According to r2SCAN, monoclinic Na3SbO4 (sodium orthoantimonate) in P2/c, no. 13 has a one-dimensional rms displacement of Na atoms at 0 K of 0.064 Å, a one-dimensional rms displacement of Sb atoms at 0 K of 0.030 Å and a one-dimensional rms displacement of O atoms at 0 K of 0.054 Å. According to r²SCAN+rVV10, AuAsSe in Pca21 has a one-dimensional rms displacement of Au atoms at 0 K of 0.036 Å, a one-dimensional rms displacement of As atoms at 0 K of 0.042 Å and a one-dimensional rms displacement of Se atoms at 0 K of 0.043 Å. According to r2SCAN, Sm2Zn(SO4)2(TeO3)2 in P-1 has a one-dimensional rms displacement of Sm atoms at 0 K of 0.033 Å, a one-dimensional rms displacement of Zn atoms at 0 K of 0.043 Å, a one-dimensional rms displacement of Te atoms at 0 K of 0.035 Å, a one-dimensional rms displacement of S atoms at 0 K of 0.042 Å and a one-dimensional rms displacement of O atoms at 0 K of 0.062 Å. According to r2SCAN, monoclinic Ca3CuO6Rh in C2/c, no. 15 has a one-dimensional rms displacement of Ca atoms at 0 K of 0.048 Å, a one-dimensional rms displacement of Cu atoms at 0 K of 0.041 Å, a one-dimensional rms displacement of Rh atoms at 0 K of 0.030 Å and a one-dimensional rms displacement of O atoms at 0 K of 0.058 Å. At the r2SCAN level, GdMoO4F in P21/c shows a one-dimensional rms displacement of Gd atoms at 0 K of 0.032 Å, a one-dimensional rms displacement of Mo atoms at 0 K of 0.035 Å, a one-dimensional rms displacement of O atoms at 0 K of 0.062 Å and a one-dimensional rms displacement of F atoms at 0 K of 0.065 Å. According to r2SCAN, pyrochlore Cd2O7Ru2 has a one-dimensional rms displacement of Cd atoms at 0 K of 0.040 Å, a one-dimensional rms displacement of Ru atoms at 0 K of 0.030 Å and a one-dimensional rms displacement of O atoms at 0 K of 0.058 Å. According to r²SCAN+rVV10, tetragonal CsSe4Y in P4/nbm, no. 125 has a one-dimensional rms displacement of Cs atoms at 0 K of 0.049 Å, a one-dimensional rms displacement of Y atoms at 0 K of 0.041 Å and a one-dimensional rms displacement of Se atoms at 0 K of 0.045 Å. At the r2SCAN level, monoclinic CaIr2O9Sr3 in P21/c, no. 14 shows a one-dimensional rms displacement of Sr atoms at 0 K of 0.042 Å, a one-dimensional rms displacement of Ca atoms at 0 K of 0.042 Å, a one-dimensional rms displacement of Ir atoms at 0 K of 0.025 Å and a one-dimensional rms displacement of O atoms at 0 K of 0.059 Å.